Q: What does r2SCAN with HSE06 band edges give for a carbon substitutional on phosphorus (CP) in strontium phosphide (Sr3P14) (P21/c, No. 14) (Wyckoff 4e, fractional coordinates (0.25, 0.0, 0.68), defect formation energy minimized over allowed chemical potentials)?
A: The formation energy with Fermi level in mid gap is 2.10 eV.

Task: estimate the r2SCAN+rVV10 shifted to the HSE06 gap result for cesium holmium plutonium sulfide (Cs2Ho2PuS6) (C2/m, No. 12) (remark: 4f levels left out).
Answer: theoretical onset above band gap 0.11 eV, onset of direct absorption at 10 per μm 3.16 eV, direct absorption at 589 nm 0.00 per μm and efficiency of an ideal solar cell 0.5 μm thick by direct absorption 12.6 %

Task: estimate the r2SCAN with HSE06 band edges result for Si on Mg's site in akimotoite (MgSiO3) (R-3) (in the growth that favours it most).
Answer: formation energy with Fermi level at valence band top (charge +2) -6.10 eV, formation energy with Fermi level at valence band top (charge 0) 5.03 eV, formation energy with Fermi level at valence band top (charge -1) 12.21 eV and formation energy with Fermi level at valence band top (charge -2) 20.05 eV

Task: estimate the r2SCAN result for lithium tungsten oxide (Li2W2O7) (P-1, No. 2).
Answer: gap slope with pressure -17.2 meV/GPa, theoretical gap slope with log volume 1.07 eV, theoretical least direct gap slope with log volume 0.95 eV and hydrostatic bulk modulus 61.8 GPa

Q: What does r2SCAN + SOC give for electron carriers in half-Heusler HfIrSb?
A: The highest power factor over relaxation time (300 K) is 14 ×10¹⁰ W/(m K² s), the highest power factor over relaxation time (600 K) is 45 ×10¹⁰ W/(m K² s) and the highest power factor over relaxation time (900 K) is 73 ×10¹⁰ W/(m K² s).

Q: What does r2SCAN+U give for CrV2MoO6 (R3) (at 600 K)?
A: The lattice thermal conductivity (a) is 8.1 W/(m K), the lattice thermal conductivity (b) is 8.1 W/(m K) and the lattice thermal conductivity (c) is 9.2 W/(m K).

Q: What does PBEsol give for neodymium yttrium gallium antimonide (NdYGa4Sb2) (P4/mmm, No. 123) (1/1 SL) (remark: doubtful: the cells may be in different spin or electronic states, so their differences needn't come from the stated change)?
A: The density of states within about 0.4 eV of the Fermi level is 1.338 states/eV per atom and the spin polarisation near the Fermi level is 69.22 %.

Task: estimate the r2SCAN result for KHTeO3 (P-1).
Answer: energy above hull 9 meV/atom, cohesive energy 3.70 eV/atom, density 3.57 g/cm³ and formation energy with spin-orbit coupling -1.358 eV/atom

Task: estimate the r2SCAN+rVV10 result for P-3m1 Ag2F(10-10) on P-4m2 Ga2AsP(100) [zincblende (110)] (remark: this method failed a lab check: work of separation).
Answer: work of separation 1.68 J/m²

Q: What does r2SCAN give for CaRh2PdC (P4/mmm)?
A: The mean Bader charge (Ca) is 1.34 e, the mean Bader charge (Rh) is -0.18 e, the mean Bader charge (Pd) is -0.20 e and the mean Bader charge (C) is -0.79 e.

Task: estimate the r2SCAN result for the Ti-Ta-Co compound Ti3TaCo4 (R-3m, No. 166) (remark: metallic, and in good metals electrons carry most of the heat).
Answer: bulk over shear modulus 2.19, longitudinal sound speed 5.77 km/s, transverse sound speed 3.08 km/s, mean sound speed 3.44 km/s, Debye temperature 428 K and minimum lattice thermal conductivity 1.2 W/(m K)

Task: estimate the r2SCAN+rVV10, with independent particles result for AsSe2 (P-3m1).
Answer: film's extinction coefficient k at 248 nm 3.55 and film's refractive index n at 248 nm 1.74

Task: estimate the r2SCAN+rVV10 result for VOTe (Pmmn, No. 59).
Answer: shear modulus 28.3 GPa, Young's modulus 72.2 GPa, Poisson ratio 0.28, density 6.14 g/cm³, hydrostatic bulk modulus 38.0 GPa and universal anisotropy index 3.7

Task: estimate the HSE06 result for Cs2CaCl2I2 (I4/mmm).
Answer: theoretical band gap 5.41 eV

Task: estimate the r2SCAN result for Mn2RhN (R-3m).
Answer: largest spin moment within a sphere 3.22 μB

Task: estimate the r2SCAN result for the Sc-Ga-Bi compound Sc2GaBi (Cmcm, No. 63).
Answer: reflectance (450 nm) 41 %, reflectance (550 nm) 48 %, reflectance (633 nm) 49 % and reflectance (650 nm) 49 %